Computed values

intermetallic PrCo2Al8 in Pbam
functional: DFT (r2SCAN)
conventional cell volume (Z = 4): 709.3 Å³

AlB2-type ZrB2 in P6/mmm
functional: DFT (PBEsol)
conventional cell volume: 30.15 Å³
number of formula units Z: 1
volume per atom: 10.05 Å³

AlGaSiO4 in P63
functional: r2SCAN+rVV10
conventional cell volume: 198.7 Å³
number of atoms in the cell: 14

scandium silicide (ScSi) in P-62m
functional: DFT (r2SCAN)
conventional cell volume (Z = 6): 243.7 Å³

intermetallic CoCu3Al2 in Cmmm
functional: r2SCAN+rVV10
conventional cell volume (Z = 2): 143.1 Å³

ordered W0.5Mo0.5Si2 in Cmme
functional: DFT (PBEsol)
conventional cell volume: 319.5 Å³
number of atoms in the cell: 24
volume per atom: 13.31 Å³

Ag in Fm-3m
functional: EAM (force field)
conventional cell volume: 68.40 Å³
number of atoms in the cell: 4

PbSnGe2Si8 in P1
functional: SevenNet-l3i5 (machine-learned potential)
conventional cell volume (Z = 1): 283.5 Å³

intermetallic CaCu4Al in Cmmm
functional: DFT (PBEsol)
conventional cell volume (Z = 2): 181.3 Å³

titanium vanadium oxide (TiVO4) in I-4m2
functional: PET-OMat-S (machine-learned potential)
conventional cell volume: 139.3 Å³
number of atoms in the cell: 12

intermetallic Sc5Ga in Cm
functional: DFT (r2SCAN)
conventional cell volume: 275.0 Å³
number of atoms in the cell: 12

intermetallic ScAu2Ga4 in R-3m
functional: r2SCAN+SOC
conventional cell volume (hexagonal axes, 21 atoms): 374.6 Å³
volume per atom: 17.84 Å³

intermetallic AuIn2 in I4/mcm
functional: DFT (PBEsol)
conventional cell volume: 260.0 Å³
number of atoms in the cell: 12

cubic Y2O3
functional: rev-vdW-DF2
conventional cell volume (Z = 16): 1194 Å³

intermetallic Cu3Ag in I4/mmm
functional: DFT (r2SCAN)
conventional cell volume (Z = 2): 103.5 Å³

C4H6N4O8 in P-1
functional: r2SCAN+rVV10
conventional cell volume (Z = 2): 425.5 Å³